{"compound": "tetragonal Br4Gd4Re", "space_group": "P4/ncc, tetragonal", "method": "r2SCAN+rVV10 shifted to the HSE06 gap", "computed onset above band gap [eV]": 0.02, "onset of direct absorption at 10 per μm [eV]": 0.56, "direct absorption at 589 nm [per μm]": 15, "efficiency of an ideal solar cell 0.5 μm thick by direct absorption [%]": 12.8}
{"compound": "CsLiZnTe2", "space_group": "I-4m2", "method": "r2SCAN shifted to the HSE06 gap + spin-orbit coupling", "computed onset above band gap [eV]": 0.10, "onset of direct absorption at 10 per μm [eV]": 3.09, "direct absorption at 589 nm [per μm]": 0.00, "efficiency of an ideal solar cell 0.5 μm thick by direct absorption [%]": 15.1}
{"compound": "rhombohedral Ge3NaSbTe5", "space_group": "R3m, rhombohedral", "method": "r2SCAN+rVV10 shifted to the HSE06 gap", "computed onset above band gap [eV]": 0.11, "onset of direct absorption at 10 per μm [eV]": 1.28, "direct absorption at 589 nm [per μm]": 98, "efficiency of an ideal solar cell 0.5 μm thick by direct absorption [%]": 29.3}
{"compound": "triclinic C19H13ClN2O2", "space_group": "P-1, triclinic", "method": "r2SCAN+rVV10 shifted to the HSE06 gap", "computed onset above band gap [eV]": 0.06, "onset of direct absorption at 10 per μm [eV]": 3.93, "direct absorption at 589 nm [per μm]": 0.00, "efficiency of an ideal solar cell 0.5 μm thick by direct absorption [%]": 11.0}
{"compound": "As2Se5", "space_group": "Fdd2", "method": "r2SCAN+rVV10 shifted to the HSE06 gap", "computed onset above band gap [eV]": 0.13, "onset of direct absorption at 10 per μm [eV]": 2.63, "direct absorption at 589 nm [per μm]": 0.00, "efficiency of an ideal solar cell 0.5 μm thick by direct absorption [%]": 11.7}
{"compound": "monoclinic CaCrCuSe3", "space_group": "P2_1/m, monoclinic", "method": "r2SCAN shifted to the HSE06 gap", "computed onset above band gap [eV]": 0.43, "onset of direct absorption at 10 per μm [eV]": 2.08, "direct absorption at 589 nm [per μm]": 11, "efficiency of an ideal solar cell 0.5 μm thick by direct absorption [%]": 20.3}
{"compound": "K3ScSb2Se6", "space_group": "C2/m", "method": "r2SCAN+rVV10 shifted to the HSE06 gap", "computed onset above band gap [eV]": 0.44, "onset of direct absorption at 10 per μm [eV]": 2.28, "direct absorption at 589 nm [per μm]": 0.012, "efficiency of an ideal solar cell 0.5 μm thick by direct absorption [%]": 13.8}
{"compound": "rhombohedral Li3S8SnY3", "space_group": "R-3m, rhombohedral", "method": "r2SCAN shifted to the HSE06 gap", "computed onset above band gap [eV]": 0.19, "onset of direct absorption at 10 per μm [eV]": 3.46, "direct absorption at 589 nm [per μm]": 1.5, "efficiency of an ideal solar cell 0.5 μm thick by direct absorption [%]": 19.9}
{"compound": "tetragonal AgCl5Fr2", "space_group": "I4mm, tetragonal", "method": "r2SCAN+rVV10 shifted to the HSE06 gap", "computed onset above band gap [eV]": 0.25, "onset of direct absorption at 10 per μm [eV]": 1.30, "direct absorption at 589 nm [per μm]": 0.35, "efficiency of an ideal solar cell 0.5 μm thick by direct absorption [%]": 23.3}
{"compound": "NpSe2S", "space_group": "P21/m", "method": "r2SCAN+rVV10 shifted to the HSE06 gap", "computed onset above band gap [eV]": 0.00, "direct absorption at 589 nm [per μm]": 8.7, "efficiency of an ideal solar cell 0.5 μm thick by direct absorption [%]": 33.2}
{"compound": "monoclinic BiMnRbTe3", "space_group": "P2_1/m, monoclinic", "method": "r2SCAN+rVV10 shifted to the HSE06 gap", "computed onset above band gap [eV]": 0.35, "onset of direct absorption at 10 per μm [eV]": 2.52, "direct absorption at 589 nm [per μm]": 0.00, "efficiency of an ideal solar cell 0.5 μm thick by direct absorption [%]": 15.5}
{"compound": "h-indium manganite", "space_group": "P6_3cm, hexagonal", "method": "r2SCAN+U shifted to the HSE06 gap", "computed onset above band gap [eV]": 0.03, "onset of direct absorption at 10 per μm [eV]": 3.93, "direct absorption at 589 nm [per μm]": 0.00, "efficiency of an ideal solar cell 0.5 μm thick by direct absorption [%]": 12.5}
{"compound": "monoclinic silver bismuth sulfide (AgBiS2)", "space_group": "C2/c, monoclinic", "method": "r2SCAN shifted to the HSE06 gap", "computed onset above band gap [eV]": 0.22, "onset of direct absorption at 10 per μm [eV]": 2.39, "direct absorption at 589 nm [per μm]": 2.2, "efficiency of an ideal solar cell 0.5 μm thick by direct absorption [%]": 20.4}
{"compound": "rhombohedral Na4NdSe8Sm3", "space_group": "R-3m, rhombohedral", "method": "r2SCAN+rVV10 shifted to the HSE06 gap", "remark": "4f levels left out", "computed onset above band gap [eV]": 0.78, "onset of direct absorption at 10 per μm [eV]": 3.37, "direct absorption at 589 nm [per μm]": 0.00, "efficiency of an ideal solar cell 0.5 μm thick by direct absorption [%]": 1.8}
{"compound": "trigonal Bi2Na2Rb3Tl", "space_group": "P3m1, trigonal", "method": "r2SCAN shifted to the HSE06 gap + spin-orbit coupling", "computed onset above band gap [eV]": 0.16, "onset of direct absorption at 10 per μm [eV]": 0.81, "direct absorption at 589 nm [per μm]": 37, "efficiency of an ideal solar cell 0.5 μm thick by direct absorption [%]": 9.7}
{"compound": "tetragonal Cd2CuGaSe4", "space_group": "I-42m, tetragonal", "method": "r2SCAN+rVV10 shifted to the HSE06 gap", "computed onset above band gap [eV]": 0.06, "onset of direct absorption at 10 per μm [eV]": 2.72, "direct absorption at 589 nm [per μm]": 6.2, "efficiency of an ideal solar cell 0.5 μm thick by direct absorption [%]": 31.5}